{"formula": "CoSbS", "sg": "P2_13", "xc": "full matrix elements in PBEsol, on HSE06's bands", "μ_e from full e–ph matrix elements [cm²/Vs]": 47, "hole mobility μ_h (full matrix elements) [cm²/Vs]": 320}